1. Th2MgRuTl intermetallic (P21/m, #11): r²SCAN mean Bader charge on thorium atoms 1.33 e, mean Bader charge on magnesium atoms 1.35 e, mean Bader charge on ruthenium atoms -2.02 e, mean Bader charge on thallium atoms -1.99 e
2. ZrCuSi (zirconium copper silicide) (Pnma, #62): r²SCAN mean Bader charge on zirconium atoms 1.49 e, mean Bader charge on copper atoms -0.54 e, mean Bader charge on silicon atoms -0.95 e
3. ZrO5Se (C2/c, #15): r²SCAN mean Bader charge on zirconium atoms 2.74 e, mean Bader charge on selenium atoms 3.08 e, mean Bader charge on oxygen atoms -1.16 e
4. Ga2P3O9F3 (P63/m): r²SCAN mean Bader charge on gallium atoms 2.15 e, mean Bader charge on phosphorus atoms 3.93 e, mean Bader charge on oxygen atoms -1.51 e, mean Bader charge on fluorine atoms -0.82 e